We ran r²SCAN+rVV10 on BeGeP$_{2}$(102) surface (space group I$\bar{4}$2d) and found that its surface formation energy is 1.33 J m-2.
When MnGaSi(001) surface (space group P4/nmm) is calculated with DFT (r2SCAN), the surface formation energy is 1.57 J m-2.